r²SCAN+rVV10 predicts that Bi3InSe6 (space group R3m) has a unit cell volume (hexagonal axes) of 843.6 Å³ and a number of atoms in the cell of 30.
r2SCAN predicts that Cl2F2KSb (space group No. 11) has a unit cell volume (Z = 2) of 285.5 Å³ and a volume per atom of 23.79 Å³.
MS2 predicts that chalcopyrite ZnSiAs2 (space group I-42d) has a unit cell volume of 341.5 Å³ and a number of atoms in the cell of 16.
PBEsol predicts that Rb3O4F (space group I4/mmm) has a unit cell volume (16 atoms) of 317.3 Å³.
PBEsol gives Ba2InPO6 (space group Fm-3m) a unit cell volume (40 atoms) of 488.4 Å³.
MS1 gives L11 CuPt (space group No. 166) a unit cell volume (hexagonal axes) of 79.48 Å³, a number of atoms in the cell of 6 and a volume per atom of 13.25 Å³.
r2SCAN gives δ-potassium hexafluoroaluminate a unit cell volume of 624.4 Å³, a number of atoms in the cell of 40 and a volume per atom of 15.61 Å³.
PBEsol predicts that AlGeMo (space group No. 153) has a unit cell volume (Z = 3) of 132.9 Å³.
r²SCAN+rVV10 gives Cl8KScSn2 (space group No. 2) a unit cell volume (12 atoms) of 322.7 Å³ and a volume per atom of 26.89 Å³.
r2SCAN predicts that Ag2BaP4 (space group No. 70) has a unit cell volume of 1296 Å³ and a number of formula units Z of 8.
r²SCAN+D3(BJ) gives Se6SnTaTi (space group No. 156) a unit cell volume of 210.7 Å³ and a number of formula units Z of 1.
HSE06 predicts that In4Al2PSb5 (space group P3m1) has a unit cell volume (Z = 1) of 377.2 Å³.
rev-vdW-DF2 gives Hf4Se8Te2Ti (space group No. 156) a unit cell volume of 377.2 Å³, a number of formula units Z of 1 and a volume per atom of 25.15 Å³.
rev-vdW-DF2 predicts that S5SeW2Zr (space group No. 8) has a unit cell volume (Z = 2) of 351.5 Å³.
rev-vdW-DF2 gives BiGeSbTe4 (space group No. 8) a unit cell volume of 898.5 Å³ and a number of formula units Z of 4.
r²SCAN+rVV10 predicts that AgBi4La2Pd (space group No. 129) has a unit cell volume of 440.8 Å³ and a number of atoms in the cell of 16.
MACE-MPA-0 (machine-learned potential) gives Al2As5B2Ga (space group No. 160) a unit cell volume (hexagonal axes, Z = 3) of 595.9 Å³.
HSE06 predicts that ZrZn2 (space group P63/mmc) has a unit cell volume of 102.6 Å³ and a number of formula units Z of 2.
r²SCAN+rVV10 predicts that artroeite (AlF3H2O2Pb) has a unit cell volume (18 atoms) of 193.7 Å³ and a volume per atom of 10.76 Å³.
LDA predicts that Nb2TaTi (space group No. 216) has a unit cell volume (Z = 4) of 268.5 Å³.
PBE gives OsN2 (space group Pnnm) a unit cell volume (6 atoms) of 55.14 Å³ and a volume per atom of 9.190 Å³.
PBE+D3(BJ) predicts that S3SeSnV (space group No. 156) has a unit cell volume of 121.6 Å³ and a number of formula units Z of 1.
r2SCAN gives Fe2SeTe3 (space group No. 6) a unit cell volume (6 atoms) of 120.3 Å³ and a volume per atom of 20.05 Å³.
r2SCAN gives CGaV3 (space group No. 63) a unit cell volume of 239.8 Å³ and a number of formula units Z of 4.
r²SCAN50 gives AlInLi2Se4 (space group No. 121) a unit cell volume of 381.4 Å³, a number of formula units Z of 2 and a volume per atom of 23.84 Å³.
r2SCAN gives ideal beta-cristobalite germanium dioxide (space group No. 227) a unit cell volume of 498.6 Å³ and a number of formula units Z of 8.
SCAN gives Pb (space group Fm-3m) a unit cell volume of 122.6 Å³, a number of atoms in the cell of 4 and a volume per atom of 30.65 Å³.
HSE06 gives RuSn (space group Pm-3m) a unit cell volume (Z = 1) of 32.49 Å³ and a volume per atom of 16.24 Å³.
r²SCAN+rVV10 gives MnNi (space group No. 166) a unit cell volume (hexagonal axes) of 143.9 Å³ and a number of atoms in the cell of 12.
r2SCAN predicts that Ta7W5 (space group No. 65) has a unit cell volume of 407.8 Å³ and a number of formula units Z of 2.
r2SCAN predicts that Nb3Ti13 (space group No. 38) has a unit cell volume (Z = 2) of 565.4 Å³ and a volume per atom of 17.67 Å³.
r2SCAN predicts that GaO2Sc (space group No. 11) has a unit cell volume of 117.6 Å³, a number of formula units Z of 2 and a volume per atom of 14.70 Å³.